DFT results

With r2SCAN+U, we obtain for Mn2ZrWO8 (space group Cmmm) a magnetic moment per formula unit of 0.00 μB. Calculations on Mn2IrCo3Ga2 (space group P-4m2) with DFT-r2SCAN yield a magnetic moment of 9.02 μB per formula unit. Calculations on MnFe<sub>2</sub>Au (space group Pmma) with DFT-r2SCAN yield a magnetic moment per formula unit of 0.00 μB. With DFT-r2SCAN, we obtain for CeRhSi<sub>2</sub> (space group Cmcm) a net magnetic moment of 0.00 μB/formula unit. With r2SCAN+rVV10, we obtain for TiVO<sub>4</sub> (space group Cm) a total magnetic moment of 1.00 μB/formula unit. Calculations on BiScIrO<sub>6</sub> (space group Pna2<sub>1</sub>) with r2SCAN+rVV10 yield a total magnetic moment per formula unit of 0.00 μB. Calculations on HfVSnS<sub>6</sub> (space group Cm) with OFR2 (remark: another spin order may be lower) yield a total magnetic moment of 1.00 μB per formula unit. With DFT-r2SCAN, we obtain for Li<sub>2</sub>Mg<sub>5</sub>S<sub>6</sub> (space group P4<sub>2</sub>/nmc) a total magnetic moment per formula unit of 0.00 μB. Calculations on Y-123 (Ba<sub>2</sub>YCu<sub>3</sub>O<sub>7</sub>) (space group Pmmm) with B3LYP yield a total spin moment per formula unit of 0.03 μB. With DFT-r2SCAN, we obtain for Ca<sub>2</sub>Ni<sub>17</sub> (space group R-3m) a total spin moment per formula unit of 10.29 μB. Calculations on DyNiPtO4 (space group P-1) with r2SCAN+U (remark: 4f moments left out; the magnetic order is undecided) yield a magnetic moment of 0.50 μB/formula unit. Calculations on Ba<sub>2</sub>LaTaO<sub>6</sub> (space group R-3) with DFT-HSE06 yield a M<sub>tot</sub> per f.u. of 0.00 Bohr magnetons.